Computed values

Formula  Symmetry  Functional  Remark  Result
orthorhombic Al4CoCu2Pt  Cmmm, orthorhombic  r2SCAN+rVV10  another spin order may be lower  total magnetic moment 1.02 μB per formula unit
hexagonal CsI3Ni  P6_3/mmc, hexagonal  r2SCAN+U+rVV10  -  magnetic moment per formula unit 0.00 μB
rhombohedral N2WZn  R3m, rhombohedral  HSE06  -  net moment per formula unit 0.00 μB
Na2Co2TeO6  C2/m  r2SCAN+SOC  other calculations of this phase find no net moment  magnetic moment 6.00 μB/formula unit
tetragonal CrLuO4  I4_1/amd, tetragonal  r2SCAN+U  -  total magnetic moment per formula unit 1.00 μB
Sr2FeO4  I4/mmm  r2SCAN  the magnetic order is undecided  total magnetic moment 3.77 μB per formula unit
tetragonal barium difluoride (BaF2)  P4/nmm, tetragonal  r2SCAN  -  total spin moment per formula unit 0.00 μB
RuOs3P8  P2/m  r2SCAN  -  magnetic moment 0.00 μB per formula unit
tetragonal MoO6Ra2Ti  I4/mmm, tetragonal  r2SCAN+U  -  total spin moment 0.00 μB per formula unit
tetragonal Mn3Ni4Sn  I4/mmm, tetragonal  r2SCAN  -  magnetic moment 14.45 μB per formula unit
tetragonal lanthanum oxide chloride  P4/nmm, tetragonal  r2SCANh  -  magnetic moment 0.00 μB per formula unit
monoclinic NbO4Pd  Pc, monoclinic  r2SCAN  the magnetic order is undecided  net magnetic moment 0.04 μB per formula unit
hexagonal C2Co3Mg  P6_422, hexagonal  PBE  -  total spin moment per formula unit 0.00 μB
tetragonal CaTe2  P4/nmm, tetragonal  r2SCAN+rVV10  -  total magnetic moment 0.00 μB/formula unit
orthorhombic B4FeU  Pbam, orthorhombic  r2SCAN  the magnetic order is undecided  magnetic moment 2.79 μB per formula unit
tetragonal Fe2NbTi  P4/mmm, tetragonal  r2SCAN  -  net magnetic moment 1.38 μB per formula unit
cubic caesium permanganate (CsMnO4)  F-43m, cubic  r2SCAN+U  -  net magnetic moment 0.00 μB per formula unit
monoclinic MoNbO4  C2/m, monoclinic  r2SCAN+D4  -  net moment per formula unit 0.00 μB
Ca2Pd  I4/mmm  r2SCAN+rVV10  -  total spin moment 0.00 μB per formula unit
orthorhombic BaBrCoO2  Cmcm, orthorhombic  r2SCAN+U  -  net magnetic moment 0.00 μB/formula unit
cubic IrNaSe2  Fd-3m, cubic  r2SCAN+rVV10  -  net magnetic moment 0.00 μB/formula unit
hexagonal MnMoP2  P6_3/mmc, hexagonal  r2SCAN  other calculations of this phase find no net moment  M_tot per f.u. 2.43 μ_B
tetragonal NbO3Y  I4/mmm, tetragonal  r2SCAN  -  total spin moment per formula unit 0.00 μB
tetragonal As5Ru7Sc4Si  I4mm, tetragonal  r2SCAN  -  total magnetic moment 0.00 μB per formula unit